Simulation summary

Formula; Space group; Functional; Isotropically averaged Drude plasma energy [eV]; ρ0λ averaged over transport directions [10⁻¹⁶ Ω m²]
AgAl4Ca; F-43m, cubic; r²SCAN; 6.118; 9.528